{"compound": "Y3C2", "space_group": "P-3m1", "method": "PBEsol", "mean atomic volume [Å³ per atom]": 20.4}